Simulation summary

r2SCAN gives the boron interstitial in orthorhombic LaInO3 [Pnma, #62] a change in total cell magnetisation on addition of one boron atom of 0.00 Bohr magnetons.